[r2SCAN meta-GGA] FePd12Ga3 (space group P4/mmm): magnetic moment = 0.00 μB per formula unit
[r2SCAN meta-GGA] Mg3OC2N4 (space group P-3m1, No. 164): magnetic moment = 0.00 μB/formula unit
[r²SCAN+rVV10] MoV2O8 (space group P2_1/m, No. 11): total spin moment per formula unit = 0.00 μB
[r2SCAN meta-GGA] NbHfSb (space group I4/mmm, No. 139): net magnetisation = 0.00 μB per formula unit
[r2SCAN meta-GGA] LaBiIrO6 (space group P3): net moment = 0.00 μB/formula unit
[r2SCAN meta-GGA] AlScCO (space group R-3m, No. 166): total spin moment = 0.00 μB per formula unit
[DFT (PBEsol)] MgAl2O4 spinel (space group Fd-3m): total magnetic moment = 0.00 μB/formula unit
[r2SCAN meta-GGA] In2Lu (space group Cmmm, No. 65): net moment per formula unit = 0.00 μB
[r²SCAN+rVV10] FeBa2As2 (space group Ibam, No. 72): net moment = 0.00 μB/formula unit
[r²SCAN+rVV10] α-magnesium silver antimonide: total magnetic moment = 0.00 μB per formula unit
[r2SCAN meta-GGA] Pt2Ni21B6 (space group Fm-3m, No. 225): magnetic moment = 3.07 μB/formula unit
[r2SCAN meta-GGA] NiPd6 (space group C2/m, No. 12) (remark: another spin order may be lower): magnetic moment = 3.18 μB/formula unit
[DFT (PBE)] LaNi6Si4 (space group P-6m2): magnetic moment = 0.00 μB per formula unit
[r2SCAN meta-GGA] TiCa3OS4 (space group P1, No. 1): total magnetic moment = 0.00 μB per formula unit
[r²SCAN+rVV10] MnZrPO (space group P4/nmm, No. 129): magnetic moment per formula unit = 0.00 μB
[r2SCAN meta-GGA] 15R-zinc sulfide (space group R3m, No. 160): net magnetic moment = 0.00 μB per formula unit
[r2SCAN meta-GGA] AlLiSiO4 (space group Imma, No. 74): total magnetic moment = 0.00 μB/formula unit
[revPBE] L12 Ni3Fe (space group Pm-3m): net magnetic moment = 4.91 μB/formula unit
[r²SCAN+rVV10] Ir2OS3 (space group Pbca, No. 61): total magnetic moment = 0.00 μB per formula unit
[r2SCAN meta-GGA] Cr2Nb2TaN5 (space group Imm2, No. 44) (remark: another spin order may be lower): net moment = 5.07 μB/formula unit
[HSE06 hybrid DFT] SnYSbO6 (space group P312, No. 149): net magnetic moment = 0.00 μB per formula unit
[r2SCAN meta-GGA] VAlNa2O4 (space group P2/m, No. 10) (remark: not the ground state): magnetic moment = 0.00 μB per formula unit
[r²SCAN+rVV10] SnLa2BaOSe (space group P4/nmm, No. 129): net magnetic moment = 0.00 μB per formula unit
[r²SCAN+rVV10] strontium hafnium selenide (SrHfSe3) (space group P6_3/mmc, No. 194): total magnetic moment = 0.00 μB/formula unit
[r2SCAN meta-GGA] Cd2O4C (space group Pnma, No. 62): total magnetic moment per formula unit = 0.00 μB
[r2SCAN meta-GGA] Ti4CuO2 (space group P-3m1): total spin moment per formula unit = 0.00 μB
[DFT (PBE)] VCr3Te6 (space group R-3) (remark: another spin order may be lower): net moment = 11.03 μB/formula unit
[r²SCAN+U+rVV10] NiAgCl4 (space group P2/m, No. 10): magnetic moment per formula unit = 0.00 μB
[BEEF-vdW] YbPO4 (space group I41/amd): net magnetic moment = 1.00 μB/formula unit
[r2SCAN meta-GGA] Ti2CdCaO6 (space group R3, No. 146): magnetic moment = 0.00 μB/formula unit
[r2SCAN meta-GGA] Ti7NiN8 (space group P2_1/m, No. 11) (remark: the magnetic order is undecided): total spin moment = 0.77 μB/formula unit
[HSE06 hybrid DFT] Cs4B6Sb11 (space group F23, No. 196): magnetic moment = 0.00 μB per formula unit